PBEsol run on rock-salt ScC (space group Fm-3m) finished: cell volume (8 atoms) = 99.80 Å³